DFT results

At the DFT (r2SCAN) level, trigonal Na2LiIrH6 (space group P-3m1) shows an energy above hull of 0.0 meV/atom, a cohesive energy of 2.98 eV/atom, a density of 3.57 g/cm³ and a formation energy with spin-orbit coupling of -0.495 eV/atom. According to DFT (r2SCAN), orthorhombic Ti5Ru6Sn (space group Immm) has a states at the Fermi level per eV per atom of its element (Ti 3d) of 0.14, a states at the Fermi level per eV per atom of its element (Ru 4d) of 0.047, a states at the Fermi level per eV per atom of its element (Sn 5s) of 0.003 and a states at the Fermi level per eV per atom of its element (Sn 5p) of 0.13. At the DFT (r2SCAN) level, Sr4SnBi (space group P4/mmm) shows a plasma frequency of 2.28 eV, a rms Fermi velocity of 4.48 ×10⁵ m/s, a resistivity times mean free path of 45.8 ×10⁻¹⁶ Ω m², a lowest plasma frequency of 2.25 eV, a highest plasma frequency of 2.33 eV and a resistivity times mean free path along best axis of 44.9 ×10⁻¹⁶ Ω m². At the r²SCAN with hybrid band edges level, amorphous Nd0.9Al0.1O1.5 on gallium nitride (remark: a learned potential made the glass; 4f levels left out) shows a hole barrier of 0.234 eV. At the RPA+ on r²SCAN's orbitals level, a neutral O vacancy defect (Vac(O)) (on the site with bonds of Ga 1.84, Ga 1.84, Ga 1.94 Å) in Ga2O3 (β-phase, neutral) (remark: this method missed its lab check) shows a formation energy (against half a free O2 molecule) of 4.57 eV. According to DFT (PBEsol), rhombohedral ZrTaFeAl3 (space group R3m) has a magnetic moment of 0.3 μB/atom. According to DFT (r2SCAN), monoclinic Co2UN2 (space group P21/c) has a volume of 12 Å³/atom. At the DFT-LDA level, a sheet of CoI2 (on the lattice of CdI2) (remark: doubtful) shows a work function of 5.2 eV.